Simulation summary

perovskite CaSnO$_3$, lithium substituting for calcium by r2SCAN with HSE06 band edges => zero-phonon line for electron capture in charge state 0 2.99 eV, relaxation energy for electron capture in charge state 0 1.11 eV, average vibrational quantum for electron capture by a centre of charge 0 50 meV, lower bound on the electron–phonon coupling strength (Huang–Rhys S) for electron capture at defect charge 0 22.2, classical activation energy for non-radiative electron capture by a centre of charge 0 0.80 eV, photoluminescence peak energy for radiative recombination of a conduction-band electron with the defect in charge state 0 1.88 eV